Calculated properties

r²SCAN+U gives CoGaB2O6 in R-3, no. 148 a B0 of 227 GPa.
r2SCAN gives AlCuPt2 in P4/mmm, no. 123 a B0 of 218 GPa.